* YbPuRu2 in R-3m: r²SCAN reflectivity (450 nm) 54 %, reflectivity (550 nm) 52 %, reflectivity (633 nm) 51 %, reflectivity (650 nm) 51 %
* ZnMnCr2O6 in R3: r²SCAN+U ΔE_hull 48 meV/atom, density 5.45 g/cm3
* Al5As3S3 in Pmm2: r²SCAN shifted to the HSE06 gap calculated excess of the optical onset over the energy gap 0.98 eV, photon energy hν at the 10 per micron onset of direct absorption 4.01 eV, direct absorption coefficient at 589 nm 0.00 per μm, ideal PCE at 0.5 μm absorber thickness (direct transitions only) 2.7 %
* Cs₂SrZnCl₆ in Fm3̄m, #225: r²SCAN+rVV10 m*_DOS (electrons) 0.43 m_0, conduction-band effective DOS at room temperature 7.2e+18 cm⁻³, energy of the next conduction band above the lowest one 1.51 eV, hole mass 2.5 m_0, density of states effective mass of holes 9.0 m_0, effective valence band density of states (300 K) 6.8e+20 cm⁻³
* RbLi₂VS₄ in Ama2, #40: r²SCAN+rVV10 ΔE_hull 4 meV/atom, cohesive energy 3.98 eV atom⁻¹, density 2.35 g/cm3
* CaNi₂Ge₂(101) slab in I4/mmm, #139, top layer Ni, then Ge: r²SCAN vacuum work function 4.87 eV
* RuPd₅ in P6̄2m, #189, ε_[112̄0] = +1.5%, uniaxial: MACE-MPA-0 (machine-learned potential) strain-induced change in total energy 1.505 meV/atom, σ (uniaxial, tension positive) 2.107 GPa
* Bi₄SnTe₇ in P3̄m1, #164, vacancy on the Bi sublattice, Wyckoff position 2d (1/3, 2/3, 0.16): r²SCAN+rVV10 with HSE06 band edges ε(+1/−3) − E_v 0.15 eV, E_c − ε(+1/−3) 0.66 eV